First-principles data

Ba2NF (space group R-3m), P = 6 GPa | GW (G0W0 from PBE) | calculated direct band gap 1.585 eV
(1 0 0) α-P3N5 surface (space group C2/c), outermost layer N, subsurface PN | r2SCAN | perpendicular relaxation of the outermost nitrogen atoms away from the slab's central plane -0.23 Å
Tm6UO12 (space group R-3), zirconium-on-thulium substitution | r²SCAN with HSE06 band edges (remark: further charges may be stable; Its formation energy is below zero at every Fermi level, so either the crystal takes up this defect in bulk, or a competing phase that would limit it isn't listed) | no-phonon line energy for hole trapping by the defect in charge state 0 2.68 eV | relaxation energy for hole capture in charge state 0 0.68 eV | mean phonon energy of the q → q + 1 hole-capture transition with q = 0 76 meV | S (Huang–Rhys, lower bound) for h⁺ capture at q = 0 8.9 | classical activation barrier to radiationless hole capture at a centre of charge 0 1.48 eV | peak emission energy E_em for hole capture at charge 0 (if radiative) 2.00 eV
Cs3Sm(PO4)2 (space group P-3m1) | r2SCAN (remark: 4f levels left out) | calculated bandgap energy 5.41 eV
ordered MoSe1.5S0.5 (space group P3m1), fluorine-on-selenium substitution, 1a position with (x, y, z) = (0, 0, 0.62) | r²SCAN+rVV10 with HSE06 band edges | number of unpaired electrons in the +1 charge state 0.00 | number of unpaired electrons in the 0 charge state 1
Ba(XeF2)5(AsF6)2 (space group Fmmm) | r2SCAN | first-neighbor distance r(As–F) 1.73 Å | first-neighbor distance r(Xe–F) 2.01 Å | first-neighbor distance r(Ba–F) 2.73 Å
BiTaO4 (space group Pnc2) | r2SCAN | electron band mass 1.90 m_0
Mg4ZnS2Se3 (space group Imm2), (001) biaxial strain, ε = -1.5% | PBEsol | lowest q = 0 optical phonon frequency ν_opt (minus sign if imaginary) 44.42 cm⁻¹ | mean high-frequency relative permittivity 4.926 | long-wavelength index of refraction (isotropic average) 2.220
CaIn6Sn (space group P4/mmm) | r2SCAN | bulk modulus B_0 41 GPa
orthorhombic W2C(101) contact to α-GaGeTe(0001) | r²SCAN+rVV10 with HSE06 band edges (remark: this method failed a lab check: a barrier's change between two metals on one substrate) | n-type Schottky barrier 0.639 eV | p-type Schottky barrier 0.165 eV
NbPt5Zn2 (space group I4/mmm), biaxially strained by -3% in the (001) plane, cell otherwise fixed | PBEsol | electronic DOS in a window of about ±0.2 eV centered on the Fermi energy 0.384 states/eV per atom | energy relative to the unstrained structure 48.30 meV per atom | average in-plane stress (σ_xx + σ_yy)/2 (tensile > 0) -18.89 GPa
Pb4Ti2Ta2O13 (space group Imm2) | r²SCAN + SOC | valence-band spin splitting Δ_v 17 meV | spin-splitting energy ΔE (CB) 0.00 meV | k-linear conduction-band spin-splitting coefficient 0.11 eV Å